Calculated properties

Compound	Space group	Case	Functional	Remark	Result
orthorhombic Ni3VTe2Se2	Cmm2	-	r2SCAN	-	net magnetization 0.33 Bohr magnetons per atom
K2GeVF6	P-1	-	HSE06	-	largest magnitude of the magnetisation integrated over one V-centred atomic sphere 2.27 μB
zinc-blende Si0.5Ge0.5	-	pair made of substitutional Sn on the Ge site and substitutional Sn on the Ge site (SnGe–SnGe), ordered alloy structure	HSE06	Sn_Ge–Sn_Ge(0) can rearrange into a lower defect; shallow levels aren't counted	stable charge state for all Fermi levels in the gap 0 e
trigonal CaAg2(CO3)2	P-3	-	r2SCAN+rVV10 shifted to the HSE06 gap	-	n(0) 1.74; electronic contribution to the dielectric constant 3.04; index of refraction at 589 nm 1.77; Δn (long-wavelength limit) 0.115; optical birefringence at 589 nm 0.121; V-number 47